Computed values

rev-vdW-DF2 gives ferroelectric LiNbO3 [R3c] a ΔE_f of -2.73 eV atom⁻¹. In the lab, it shows a formation enthalpy of -1338 kJ/mol.
r2SCAN+U gives NiGeO3 [Pbca] a ΔE_f of -1.65 eV atom⁻¹.
r2SCAN meta-GGA gives Fe6GaGe [P4/mmm] a ΔE_f of -0.10 eV atom⁻¹.
DFT (PBEsol) gives Pb4HgSe3Te2 [R3m] a ΔE_f of -0.36 eV atom⁻¹.
r2SCAN meta-GGA predicts that ScPd6Zn3 [P2_1/m] has a ΔE_f of -0.66 eV atom⁻¹.
r2SCAN+U gives Sr8CaCu4Re3O24 [Pm-3m] a ΔE_f of -2.33 eV atom⁻¹.
r2SCAN meta-GGA predicts that Nb4WMo2Bi [Pmmm] has a ΔE_f of 0.10 eV atom⁻¹.
r2SCAN+U gives Ba2YCoO5 [P2_1/c] a ΔE_f of -2.79 eV atom⁻¹.
r2SCAN+U predicts that Ti19O30 [P1] has a ΔE_f of -3.15 eV atom⁻¹.
r2SCAN meta-GGA predicts that Ra2NpPuO6 [Fm-3m] has a ΔE_f of -3.32 eV atom⁻¹.
DFT (PBEsol) gives TiP-type HfAs [P63/mmc] a ΔE_f of -1.05 eV atom⁻¹.
r2SCAN+rVV10 predicts that C6H2O2F4 [P2_1/c] has a ΔE_f of -0.82 eV atom⁻¹.